DFT results

According to r²SCAN, monoclinic Ca2PtGaO6 (P21/c) has a mean net atomic charge of Ca from Bader analysis of 1.60 e, a mean net atomic charge of Pt from Bader analysis of 1.76 e, a mean net atomic charge of Ga from Bader analysis of 2.02 e and a mean net atomic charge of O from Bader analysis of -1.16 e.
At the r²SCAN level, rhombohedral LaRu2FeO6 (R3) ((0001) plane strained biaxially by -2.4%) shows a net spin moment of 0.7 Bohr magnetons per atom.
At the HSE06 level, a Zn-on-In substitution in trigonal Hf4In2BN (P-3m1) (1 of 8 replaced) shows a ΔE_sub of 0.7 eV.
At the r2SCAN with HSE06 band edges level, a H interstitial defect in tetragonal CuMg2GaSe4 (I-42m) (remark: further charges may be stable) shows a (+/−) level relative to the valence band maximum of 1.34 eV and a (+/−) level's depth below the conduction band minimum of 0.87 eV.
At the r2SCAN + SOC level, Co2PdGe2 (P4/mbm) shows a magnetocrystalline anisotropy coefficient of 0.13 MJ/m³ and a magnetocrystalline anisotropy energy of 0.027 meV per magnetic atom.
At the HSE06 level, an O vacancy in orthorhombic BaSiO3 (at (0.24, 0.08, 0.9), Wyckoff 4a) (remark: further charges may be stable) shows a (2+/0) level relative to the valence band maximum of 3.71 eV, a (2+/0) level's depth below the conduction band minimum of 2.67 eV, a (0/−) level relative to the valence band maximum of 6.17 eV and a (0/−) level's depth below the conduction band minimum of 0.21 eV.
At the r2SCAN+rVV10 level, a-(Al2O3)0.288(Nb2O5)0.227(MgO)0.273(HfO2)0.212 (remark: a learned potential made the glass; this method failed its lab check; its conductivities tend to be low) shows an AF thermal conductivity at 300 K of 0.920 W/mK and a thermal diffusivity D at T = 300 K of 0.385 mm²/s.
According to r²SCAN, a (10-11)-oriented rhombohedral BiUO4 surface (R-3m) has a specific surface energy of 0.8 J/m2.
According to r2SCAN + SOC, Ag2SiTe3 (Cmc21) (remark: The undoped crystal's own electrons and holes change the coefficient by 10 μV/K or more up to 10¹⁹ per cm³ at 900 K, and the second set's often at heavier doping and lower temperature too. Those values hang on the gap, and on giving electrons and holes the same relaxation time. r2SCAN usually makes a gap too narrow. HSE06 gives these bands a gap of 1.12 eV) has an intrinsic a-axis conductivity normalised by the relaxation time τ at 600 K of 0.0022 ×10¹⁸ per Ω m s, an intrinsic a-axis conductivity normalised by the relaxation time τ at 900 K of 0.053 ×10¹⁸ per Ω m s, an intrinsic b-axis conductivity normalised by the relaxation time τ at 600 K of 0.0022 ×10¹⁸ per Ω m s, an intrinsic b-axis conductivity normalised by the relaxation time τ at 900 K of 0.057 ×10¹⁸ per Ω m s, a ratio of c-axis electrical conductivity to relaxation time at 600 K without doping of 0.0041 ×10¹⁸ per Ω m s and a ratio of c-axis electrical conductivity to relaxation time at 900 K without doping of 0.098 ×10¹⁸ per Ω m s.
At the r²SCAN level, orthorhombic HoMnGe (Pnma) shows a shear modulus μ of 53 GPa and an elastic modulus of 132 GPa.
According to r²SCAN, orthorhombic Cu2MnCr3S8 (Pmna) has a volume of 17 A^3/atom.
According to RPA+ on HSE06's orbitals, migration of the Pt interstitial in CdTe (neutral charge state) (remark: this method missed its lab check) has a migration energy for three-dimensional diffusion of 0.54 eV.
According to r2SCAN with HSE06's shift, a-(Al2O3)0.523(Ta2O5)0.312(SiO2)0.165 (remark: a learned potential made the glass) has a calculated Tauc optical gap of 5.041 eV and an optical constant n at 633 nm of 1.810.
According to HSE06, tetragonal Sr3Y2O6 (I4/mmm) (lattice parameters set to Sr3Sc2O6 values) has a calculated E_gap of 4.4 eV.
At the r2SCAN+U level, monoclinic BaCrUO6 (C2) shows an absolute local spin moment on Cr including SOC of 1.65 Bohr magnetons and a net spin magnetisation including spin-orbit coupling of 2.00 μB per formula unit.
According to r²SCAN, tetragonal Ba2LaTeO6 (I4/m) has a net spin moment of 0.1 Bohr magnetons per atom.
According to r2SCAN+rVV10, rhombohedral Sr3Y3MgTe8 (R-3m) has a zz component of the Mg electric-field-gradient tensor in its principal axis system of -0.04 ×10²¹ V/m², an electric field gradient asymmetry η at the magnesium nucleus of 0.00, a magnitude of the Mg quadrupole coupling constant of 0.201 MHz and a frequency of the uppermost Mg NQR line of 0.060 MHz.
At the r2SCAN+rVV10 level, a film of tetragonal Si3Ge(210) [diamond structure (310)] on tetragonal GeO2(100) shows a work of separation W_sep of 1.52 J/m2, a shortest nearest-neighbor distance across the interface of 1.62 angstrom and a dipole-induced potential shift at the interface of -0.68 eV.
At the r²SCAN level, trigonal SrZr(PO4)2 (P-3m1) shows a volume of 14 A^3/atom.
At the r²SCAN level, hexagonal NdN (P63mc) shows a shear modulus μ of 33 GPa and an elastic modulus of 91 GPa.
According to r²SCAN, orthorhombic TaPdPt (Ama2) has an enthalpy of formation of -0.7 eV per atom.
According to r2SCAN+rVV10, a film of TiSi2(021) (Cmcm) on orthorhombic YAlO3(100), fit 2 has a shortest nearest-neighbor distance across the interface of 1.73 angstrom and a dipole-induced potential shift at the interface of 1.28 eV.
At the HSE06 + SOC level, InAlAs (In fraction 0.75)/InAsP (P fraction 0.75), (001) orientation, at the in-plane lattice constant of InP shows a conduction-band offset (InAs0.25P0.75 minus In0.75Al0.25As) of 0.002 eV, a valence-band offset (In0.75Al0.25As minus InAs0.25P0.75) of 0.213 eV, a calculated bandgap of In0.75Al0.25As of 0.878 eV and a calculated bandgap of InAs0.25P0.75 of 1.094 eV.
According to r2SCAN+rVV10, CsK2ZrCl8 (P2/m) has an electron DOS effective mass of 3.6 m₀, a Nc at 300 K of 1.7e+20 cm^-3, an energy difference from the first conduction band to the next with the same spin of 2.17 eV, a hole eff. mass of 0.17 m₀, an effective hole mass for density of states calculations of 3.5 m₀ and a valence-band effective DOS at 300 K of 1.6e+20 cm^-3.